With M08-SO, we obtain for rhombohedral La₂OSeF₂ (R3̄m, no. 166) a theoretical band gap of 5.4 eV.
Calculations on InSnSbSe (R3m) with r2SCAN+rVV10 yield an elastic constant (C11) of 75.0 GPa, an elastic constant (C12) of 49.9 GPa, an elastic constant (C13) of 12.1 GPa, an elastic constant (C33) of 42.0 GPa, an elastic constant (C44) of 22.5 GPa and an elastic constant (C14) of -11.5 GPa.
Calculations on a (001)-oriented surface of orthorhombic CsCuBr₃ (cesium tribromocuprate(II)) (C222₁, no. 20) (outermost layer a half layer of CsBr, subsurface Br) with r2SCAN+rVV10 yield a moment within spheres of topmost atoms (Cu) of 0.35 μB.
Calculations on ScNiPtSn (F-43m) with r²SCAN yield a reflectance (450 nm) of 41 %, a reflectance (550 nm) of 41 %, a reflectance (633 nm) of 51 % and a reflectance (650 nm) of 51 %.
With r²SCAN, we obtain for orthorhombic Ni₅In (Cmmm, no. 65) an elastic constant (C44) of 111 GPa, an elastic constant (C55) of 114 GPa and an elastic constant (C66) of 102 GPa.
With r2SCAN+rVV10, we obtain for Fm-3m CaF2(110) on Pm-3m K3OI(100), fit 2 a work of separation of 0.866 J/m², a shortest distance across of 2.22 Å and an interface dipole of 0.711 eV.
With r²SCAN, we obtain for Y4Ta2Si3C3 (C2/c) a volume of 17 Å³ per atom.
With r2SCAN+rVV10, we obtain for monoclinic La₄GeTeS₂ (P2/m, no. 10) a reflectance (450 nm) of 27 %, a reflectance (550 nm) of 26 %, a reflectance (633 nm) of 29 % and a reflectance (650 nm) of 30 %.
Calculations on orthorhombic Ce₂HfSe₅ (Pnma, no. 62) with r²SCAN yield an electron density of states mass of 0.66 m_e, an effective density of conduction states at 300 K of 1.3e+19 per cm³, a distance to the next conduction band of its spin of 0.12 eV, a distance to the conduction bottom of the other spin of 0.27 eV, a hole mass of 13 m_e and a hole density of states mass of 5.4 m_e.
With HSE06 + spin-orbit coupling, we obtain for conduction electrons in triclinic BaIn(BF₄)F₂ (P1, no. 1) a highest power factor over relaxation time (300 K) of 3.7 ×10¹⁰ W/(m K² s), a highest power factor over relaxation time (600 K) of 12 ×10¹⁰ W/(m K² s) and a highest power factor over relaxation time (900 K) of 21 ×10¹⁰ W/(m K² s).
Calculations on monoclinic K₃Dy₂YTe₆ (C2/m, no. 12) with r2SCAN+rVV10 yield an electron mass (along b) of 0.41 m_e, an electron mass (along a) of 0.41 m_e and an electron mass (normal to the ab plane) of 0.74 m_e.
Calculations on hexagonal Hf₆Sn₂Ge (P6̄2m, no. 189) with PET-OMAD-S (machine-learned potential) (remark: without LO-TO splitting) yield a highest zone-center phonon frequency of 272 cm⁻¹.
With HSE, we obtain for NaB3SeO7 (P21/c) a theoretical band gap of 6.1 eV.
Calculations on Zr(101̄0) (P6₃/mmc) on a MnTe(101̄2) (P6₃/mmc) substrate with r2SCAN+rVV10 yield a shortest distance across of 2.71 Å and an interface dipole of -0.344 eV.
Calculations on hexagonal Mo₂Ru₃Ni₃ (P6̄m2, no. 187) with HSE yield a density of states within about 0.4 eV of the Fermi level of 0.531 states/eV per atom.
With r²SCAN, we obtain for rhombohedral Na₂TlIn₆ (R3̄m, no. 166) a colour CIELAB (L*) of 90, a colour CIELAB (a*) of 2, a colour CIELAB (b*) of 2 and a colour CIELAB (C*) of 3.